## monoclinic hafnium titanium silicide (HfTiSi$_{2}$) [P2$_{1}$/m]
PBE results
unit-cell volume: 128.9 Å³
number of atoms in the cell: 8
volume per atom: 16.11 Å³

## orthorhombic titanium vanadium oxide (Ti$_{3}$VO$_{8}$) [Cmmm]
MACE-MPA-0 (machine-learned potential) results
volume of the unit cell: 255.3 Å³
number of atoms in the cell: 24
volume per atom: 10.64 Å³